Q: What does r2SCAN meta-GGA give for Ac2ZrP2N6 [R-3m]?
A: The P 3p electron count per atom (filled states) is 1.6, the occupied P 3p band center relative to the valence band maximum is -5.72 eV, the N 2p electron count per atom (filled states) is 4.2 and the occupied N 2p band center relative to the valence band maximum is -3.16 eV.

Q: What does r2SCAN meta-GGA give for Ca3Ni4As4 [Immm]?
A: The Ni 3d electron count per atom (filled states) is 9.0, the mean energy of the filled nickel 3d states measured from the Fermi level is -1.83 eV, the As 4s electron count per atom (filled states) is 1.7, the mean energy of the filled arsenic 4s states measured from the Fermi level is -11.62 eV, the As 4p electron count per atom (filled states) is 4.2 and the mean energy of the filled arsenic 4p states measured from the Fermi level is -3.71 eV.

Task: estimate the r2SCAN meta-GGA result for Ca5GaAl4Si5 [P-6m2].
Answer: Si 3p electron count per atom (filled states) 3.5 and mean energy of the filled silicon 3p states measured from the Fermi level -3.18 eV

Q: What does r2SCAN meta-GGA give for Cu3Ir3S8 [#166]?
A: The Cu 3d electron count per atom (filled states) is 9.5, the mean energy of the filled copper 3d states measured from the Fermi level is -2.77 eV, the Ir 5d electron count per atom (filled states) is 7.5, the mean energy of the filled iridium 5d states measured from the Fermi level is -3.08 eV, the S 3p electron count per atom (filled states) is 4.5 and the mean energy of the filled sulfur 3p states measured from the Fermi level is -4.12 eV.

Task: estimate the r2SCAN meta-GGA result for Ba4SrMg5 [#123].
Answer: Ba 5p electron count per atom (filled states) 6.0 and mean energy of the filled barium 5p states measured from the Fermi level -14.24 eV

Task: estimate the r2SCAN meta-GGA result for HfTi2AgN [#123].
Answer: N 2p electron count per atom (filled states) 4.2 and mean energy of the filled nitrogen 2p states measured from the Fermi level -5.38 eV

Q: What does r2SCAN meta-GGA give for Rb2K6Au2O [#162]?
A: The O 2p electron count per atom (filled states) is 5.4 and the mean energy of the filled oxygen 2p states measured from the Fermi level is -2.16 eV.

Task: estimate the r2SCAN meta-GGA result for NbCoIr2 [#38].
Answer: Nb 4d electron count per atom (filled states) 4.2, mean energy of the filled niobium 4d states measured from the Fermi level -3.26 eV, Co 3d electron count per atom (filled states) 7.7, mean energy of the filled cobalt 3d states measured from the Fermi level -2.27 eV, Ir 5d electron count per atom (filled states) 7.9 and mean energy of the filled iridium 5d states measured from the Fermi level -3.58 eV

Q: What does r2SCAN+U give for CuAm2(SO4)2(TeO3)2 [#2]?
A: The Te 5s electron count per atom (filled states) is 1.4, the occupied Te 5s band center relative to the valence band maximum is -9.36 eV, the Te 5p electron count per atom (filled states) is 1.9, the occupied Te 5p band center relative to the valence band maximum is -5.41 eV, the S 3p electron count per atom (filled states) is 1.2 and the occupied S 3p band center relative to the valence band maximum is -7.92 eV.

Q: What does r2SCAN meta-GGA give for LaAg2Al5 [Immm]?
A: The Al 3p electron count per atom (filled states) is 2.2 and the mean energy of the filled aluminum 3p states measured from the Fermi level is -3.65 eV.

Task: estimate the r2SCAN meta-GGA result for CrPd12Bi3 [#123].
Answer: Cr 3d electron count per atom (filled states) 4.8, mean energy of the filled chromium 3d states measured from the Fermi level -1.50 eV, Pd 4d electron count per atom (filled states) 9.3, mean energy of the filled palladium 4d states measured from the Fermi level -2.81 eV, Bi 6s electron count per atom (filled states) 1.7 and mean energy of the filled bismuth 6s states measured from the Fermi level -11.43 eV

Q: What does r2SCAN meta-GGA give for NiCuAs2 [#164]?
A: The Ni 3d electron count per atom (filled states) is 8.8, the mean energy of the filled nickel 3d states measured from the Fermi level is -2.59 eV, the Cu 3d electron count per atom (filled states) is 9.7, the mean energy of the filled copper 3d states measured from the Fermi level is -3.30 eV, the As 4s electron count per atom (filled states) is 1.8 and the mean energy of the filled arsenic 4s states measured from the Fermi level is -11.35 eV.

Task: estimate the r2SCAN+rVV10 result for Tl3Pu3HfTe8 [#166].
Answer: Tl 6s electron count per atom (filled states) 1.9, occupied Tl 6s band center relative to the valence band maximum -4.76 eV, Tl 6p electron count per atom (filled states) 1.0, Pu 6d electron count per atom (filled states) 2.1, Pu 5f electron count per atom (filled states) 5.4 and occupied Pu 5f band center relative to the valence band maximum -0.69 eV

Task: estimate the r2SCAN meta-GGA result for ZnIn3 [#62].
Answer: Zn 3d electron count per atom (filled states) 10, mean energy of the filled zinc 3d states measured from the Fermi level -7.71 eV, In 5s electron count per atom (filled states) 1.3, mean energy of the filled indium 5s states measured from the Fermi level -4.94 eV, In 5p electron count per atom (filled states) 2.0 and mean energy of the filled indium 5p states measured from the Fermi level -3.47 eV

Task: estimate the r2SCAN meta-GGA result for Cs2K2PuO6 [C2/m].
Answer: Pu 5f electron count per atom (filled states) 4.7, occupied Pu 5f band center relative to the valence band maximum -2.01 eV, O 2p electron count per atom (filled states) 4.7 and occupied O 2p band center relative to the valence band maximum -1.60 eV

Task: estimate the r2SCAN+rVV10 result for Rb6Si2OS6 [#14].
Answer: S 3p electron count per atom (filled states) 5.0 and occupied S 3p band center relative to the valence band maximum -1.11 eV

Q: What does r2SCAN+rVV10 give for C5H9N2O8Tm [#20]?
A: The N 2p electron count per atom (filled states) is 4.1, the occupied N 2p band center relative to the valence band maximum is -5.19 eV, the H 1s electron count per atom (filled states) is 0.7, the occupied H 1s band center relative to the valence band maximum is -5.93 eV, the Tm 5d electron count per atom (filled states) is 1.2 and the occupied Tm 5d band center relative to the valence band maximum is -4.03 eV.

Q: What does r2SCAN+rVV10 give for C9H14O4S [#2]?
A: The C 2p electron count per atom (filled states) is 2.9, the occupied C 2p band center relative to the valence band maximum is -4.66 eV, the H 1s electron count per atom (filled states) is 0.7, the occupied H 1s band center relative to the valence band maximum is -5.23 eV, the O 2p electron count per atom (filled states) is 4.6 and the occupied O 2p band center relative to the valence band maximum is -3.86 eV.

Task: estimate the r2SCAN+rVV10 result for C26H32N4O8Zn [#2].
Answer: C 2p electron count per atom (filled states) 2.7, occupied C 2p band center relative to the valence band maximum -5.69 eV, O 2p electron count per atom (filled states) 4.6 and occupied O 2p band center relative to the valence band maximum -4.15 eV

Task: estimate the r2SCAN meta-GGA result for NaYO2 [C2/c].
Answer: Y 4d electron count per atom (filled states) 1.3, occupied Y 4d band center relative to the valence band maximum -1.68 eV, O 2p electron count per atom (filled states) 5.1 and occupied O 2p band center relative to the valence band maximum -1.11 eV

Q: What does r2SCAN meta-GGA give for HfCuAu [#107]?
A: The Hf 5d electron count per atom (filled states) is 3.3, the mean energy of the filled hafnium 5d states measured from the Fermi level is -3.15 eV, the Cu 3d electron count per atom (filled states) is 9.7, the mean energy of the filled copper 3d states measured from the Fermi level is -3.70 eV, the Au 5d electron count per atom (filled states) is 9.5 and the mean energy of the filled gold 5d states measured from the Fermi level is -5.99 eV.

Q: What does r2SCAN meta-GGA give for Ca3Cd(CO3)4 [#155]?
A: The Cd 4d electron count per atom (filled states) is 10, the occupied Cd 4d band center relative to the valence band maximum is -6.63 eV, the C 2p electron count per atom (filled states) is 1.4, the occupied C 2p band center relative to the valence band maximum is -5.79 eV, the O 2p electron count per atom (filled states) is 4.9 and the occupied O 2p band center relative to the valence band maximum is -3.01 eV.

Q: What does r2SCAN+U give for GaV2O5 [#15]?
A: The O 2p electron count per atom (filled states) is 5.0 and the occupied O 2p band center relative to the valence band maximum is -3.97 eV.

Q: What does r2SCAN meta-GGA give for MgPdAu6 [#187]?
A: The Pd 4d electron count per atom (filled states) is 9.5, the mean energy of the filled palladium 4d states measured from the Fermi level is -2.24 eV, the Au 5d electron count per atom (filled states) is 9.8 and the mean energy of the filled gold 5d states measured from the Fermi level is -4.48 eV.

Task: estimate the r2SCAN meta-GGA result for Li2EuGeO2S2 [#5].
Answer: Eu 5d electron count per atom (filled states) 0.9, occupied Eu 5d band center relative to the valence band maximum -5.15 eV, Eu 4f electron count per atom (filled states) 7.0, occupied Eu 4f band center relative to the valence band maximum -0.08 eV, Ge 4s electron count per atom (filled states) 0.8 and occupied Ge 4s band center relative to the valence band maximum -10.74 eV

Task: estimate the r2SCAN meta-GGA result for K2NbO3F [#107].
Answer: K 3p electron count per atom (filled states) 6.0, occupied K 3p band center relative to the valence band maximum -11.93 eV, Nb 4d electron count per atom (filled states) 2.5, occupied Nb 4d band center relative to the valence band maximum -3.65 eV, O 2p electron count per atom (filled states) 4.9 and occupied O 2p band center relative to the valence band maximum -2.22 eV

Q: What does r2SCAN+rVV10 give for K3YBi2Se6 [#12]?
A: The K 3p electron count per atom (filled states) is 6.0, the occupied K 3p band center relative to the valence band maximum is -13.23 eV, the Y 4d electron count per atom (filled states) is 1.7, the Bi 6s electron count per atom (filled states) is 2.0, the occupied Bi 6s band center relative to the valence band maximum is -9.71 eV and the Bi 6p electron count per atom (filled states) is 2.2.

Task: estimate the r2SCAN meta-GGA result for Nb3V [Cmcm].
Answer: Nb 4d electron count per atom (filled states) 4.3, mean energy of the filled niobium 4d states measured from the Fermi level -1.77 eV, V 3d electron count per atom (filled states) 3.8 and mean energy of the filled vanadium 3d states measured from the Fermi level -1.42 eV

Task: estimate the r2SCAN+U result for In2PuCl6 [#14].
Answer: In 5s electron count per atom (filled states) 1.9, occupied In 5s band center relative to the valence band maximum -1.57 eV, In 5p electron count per atom (filled states) 0.7, Pu 6d electron count per atom (filled states) 2.2, Pu 5f electron count per atom (filled states) 4.8 and occupied Pu 5f band center relative to the valence band maximum -2.29 eV

Q: What does r2SCAN meta-GGA give for Ba2MgAu4Si3 [#115]?
A: The Ba 5p electron count per atom (filled states) is 6.0, the mean energy of the filled barium 5p states measured from the Fermi level is -13.37 eV, the Au 5d electron count per atom (filled states) is 9.6, the mean energy of the filled gold 5d states measured from the Fermi level is -5.18 eV, the Si 3p electron count per atom (filled states) is 3.4 and the mean energy of the filled silicon 3p states measured from the Fermi level is -2.99 eV.

Task: estimate the r2SCAN+U result for Mn3Cr4CmO12 [#204].
Answer: Mn 3d electron count per atom (filled states) 4.9, occupied Mn 3d band center relative to the valence band maximum -4.29 eV, Cr 3d electron count per atom (filled states) 4.1, occupied Cr 3d band center relative to the valence band maximum -2.72 eV, Cm 6d orbital occupancy per atom 1.1 and center of gravity of occupied Cm 6d states relative to the valence band edge E_v -4.28 eV

Q: What does r2SCAN+rVV10 give for C24H28O11S2 [#5]?
A: The C 2p electron count per atom (filled states) is 2.8, the occupied C 2p band center relative to the valence band maximum is -4.33 eV, the H 1s electron count per atom (filled states) is 0.7, the occupied H 1s band center relative to the valence band maximum is -4.71 eV, the O 2p electron count per atom (filled states) is 4.6 and the occupied O 2p band center relative to the valence band maximum is -3.35 eV.